Calculated properties

r2SCAN+rVV10 gives BiPuTe (I4/mmm) an atomic volume of 30.5 Å³ per atom. GGA-PBE predicts that rock-salt scandium mononitride (+1% uniaxial strain along [001]) has a DOS within ~0.2 eV of E$_F$ of 0.019 states/eV per atom, a strain energy of 1.072 meV atom⁻¹ and a uniaxial tensile stress (negative in compression) of 3.301 GPa.